DFT results

DFT (r2SCAN) predicts that CuScSi (P-62m, no. 189) has a bulk modulus B<sub>0</sub> of 120 GPa.

hybrid DFT (HSE06) gives AlZn<sub>2</sub>Ba<sub>2</sub> (Immm, no. 71) a lowest Γ-point phonon frequency excluding acoustic modes (imaginary reported as negative) of 53.87 1/cm.

DFT (r2SCAN) predicts that Al<sub>4</sub>Pd<sub>3</sub>IrLa<sub>2</sub> (P-4m2, no. 115) has an unscreened free-carrier plasma energy ħω_p of 4.05 eV, a lowest principal unscreened plasma frequency of 2.74 eV, an energy of the lowest-lying plasmon of 13.21 eV, a plasmonic quality factor −ε<sub>1</sub>/ε<sub>2</sub> at 633 nm of 0.32, an opaque-surface solar absorptance α<sub>sol</sub> of 36 % and a luminous transmittance T<sub>lum</sub> for a 10 nm thin film of 32 %.

DFT (PBEsol) predicts that a Pb<sub>Pt</sub> center (next to 4 Co, 4 Ni and 4 Pt) in Ni<sub>2</sub>Pt<sub>2</sub>Co (I4mm, no. 107) (substituted fraction x = 1/10) has a density of states N(E) averaged over approximately E<sub>F</sub> ± 0.4 eV of 1.325 states/eV per atom, a spin polarization P close to the Fermi level of -44.39 %, a M<sub>tot</sub> per cell of 16.8 μB and a highest spin moment of any atom of 1.843 μB.

r²SCAN with HSE06 band edges gives a V<sub>W</sub> center in cation-ordered wurtzite WZn<sub>3</sub>N<sub>4</sub> (remark: further charges may be stable) an ε(-/2-) − E<sub>v</sub> of 3.13 eV, an E<sub>c</sub> − ε(-/2-) of 0.71 eV, an ε(2-/3-) − E<sub>v</sub> of 3.79 eV, an E<sub>c</sub> − ε(2-/3-) of 0.06 eV, an ε(3-/4-) − E<sub>v</sub> of 3.82 eV and an E<sub>c</sub> − ε(3-/4-) of 0.02 eV.

r²SCAN+rVV10 predicts that CsLiGaI3 (P21/m) has a normalized first moment of the occupied I 5p projected density of states about the VBM of -1.95 eV.

DFT (r2SCAN) predicts that a (0001)-oriented Sn<sub>2</sub>Ag<sub>2</sub>Mg<sub>2</sub>Ca surface (R-3m, no. 166) (terminated by Ca over Sn) has a vacuum work function of 2.61 eV.

DFT (r2SCAN) predicts that Cu3ZnTe4 (P-43m) has a volume of 24.0 Å³ per atom.

hybrid DFT (HSE06) gives CaRhNiSi2 (I-4m2) (-1.2% uniaxial strain along [110]) a lowest Γ-point phonon frequency excluding acoustic modes (imaginary reported as negative) of 174.1 1/cm.

DFT (r2SCAN) gives SnAg<sub>3</sub>Sr<sub>2</sub> (Cm, no. 8) a R at λ = 450 nm of 57 %, a R at λ = 550 nm of 61 %, a R at λ = 633 nm of 54 % and a R at λ = 650 nm of 53 %.

DFT (r2SCAN) gives BaGeN2 (Cmce) a root-mean-square displacement of nitrogen atoms along a at 298 K of 0.099 angstrom, an rms vibrational amplitude of N in the b direction at 298 K of 0.096 angstrom and a N c-axis RMS displacement at 298 K of 0.097 angstrom.

DFT (r2SCAN) gives Y2RhAu (Amm2) a stiffness matrix element C<sub>44</sub> of 26.6 GPa, a stiffness matrix element C<sub>55</sub> of 42.5 GPa and a stiffness matrix element C<sub>66</sub> of 41.7 GPa.

hybrid DFT (HSE06) gives Mo<sub>4</sub>Cu<sub>3</sub>O<sub>12</sub> (R-3, no. 148) a largest magnitude of the magnetisation integrated over one Mo-centred atomic sphere of 0.96 μB and a largest magnitude of the magnetisation integrated over one Cu-centred atomic sphere of 0.61 μB.

DFT (r2SCAN) gives ZnMg<sub>2</sub>Ca<sub>3</sub> (P4/mmm, no. 123) an unscreened plasma frequency of 5.19 eV, a v<sub>F</sub>,rms of 6.40 ×10⁵ m/s, a ρλ of 12.8 ×10⁻¹⁶ Ω m², a smallest intraband plasma frequency of 5.09 eV, a maximum Drude plasma frequency of 5.40 eV and an electrical resistivity times electron mean free path (ρ·λ) for transport along the best axis of 12.1 ×10⁻¹⁶ Ω m².

DFT (PBEsol) gives rock-salt ThC (Fm-3m, no. 225) a net magnetic moment μ of 0.00 Bohr magnetons per atom.

r²SCAN+rVV10 with HSE06 band edges predicts that In(101) on Zr-ended CaZrO3(010) (orthorhombic perovskite structure) has a Φ<sub>Bn</sub> of 1.91 eV.